DFT results

With r²SCAN, we obtain for ZnIr4Ca2P3 [P-4m2] a computed VBM–CBM gap of 0.00 eV.
With r²SCAN, we obtain for OsSr2LiN4 [P2_1/m] an average net Bader charge per Li atom of 0.88 e, an average net Bader charge per Sr atom of 1.51 e, an average net Bader charge per Os atom of 1.78 e and an average net Bader charge per N atom of -1.42 e.
Calculations on recoil-free γ-ray resonance absorption by ruthenium-99 in IrRu3La8 [Cm] with r²SCAN yield a site-averaged isomer shift δIS (rel. to Ru metal) of 0.13 mm/s.
With HSE, we obtain for CmPN2 [C2/c] a computed VBM–CBM gap of 1.89 eV.